First-principles data

Heusler Ni2CuSn was studied in SevenNet-l3i5 (machine-learned potential), where its conventional cell volume equals 212.8 Å³, its number of formula units Z equals 4 and its volume per atom equals 13.30 Å³.